Calculated properties

Q: What does LDA give for SnBiSbTe₄ (space group R3m)?
A: The unit-cell volume (hexagonal axes, 21 atoms) is 667.4 Å³.

Q: What does SevenNet-0 (machine-learned potential) give for Be₃HgZn₃Se₇ (space group R3m)?
A: The unit-cell volume (hexagonal axes) is 916.9 Å³, the number of atoms in the cell is 42 and the volume per atom is 21.83 Å³.

Task: estimate the r²SCAN+D3(BJ) result for ScHI₂ (space group Cmcm).
Answer: unit-cell volume (16 atoms) 380.2 Å³

Task: estimate the PET-OMat-S (machine-learned potential) result for Pt5InSi (space group P4/mmm).
Answer: unit-cell volume (Z = 1) 113.9 Å³ and volume per atom 16.28 Å³

Task: estimate the PBEsol result for Ba2InO3Br (space group P4/nmm).
Answer: unit-cell volume 275.1 Å³ and number of formula units Z 2

Task: estimate the r²SCAN-L result for Zr2Ge (space group P4/nmm).
Answer: unit-cell volume 121.5 Å³, number of formula units Z 2 and volume per atom 20.24 Å³

Q: What does r²SCAN+D4 give for Sr₂Ag₂PAs (space group P6̄m2)?
A: The unit-cell volume is 143.1 Å³ and the number of atoms in the cell is 6.

Task: estimate the PBEsol result for ScAg₃Zn₂ (space group P6₃/mmc).
Answer: unit-cell volume 201.5 Å³ and number of atoms in the cell 12